Simulation summary

| formula | space group | functional | unit cell volume (8 atoms) [Å³] |
|---|---|---|---|
| Cu₂ScLuO₂Te₂ | P4mm | GGA-PBEsol | 135.4 |